When Cuᵢ in BeTe in F-43m (growth conditions giving the lowest defect formation energy) is calculated with r2SCAN with HSE06 band edges (remark: further charges may be stable), the formation energy with Fermi level in mid gap is 2.01 eV.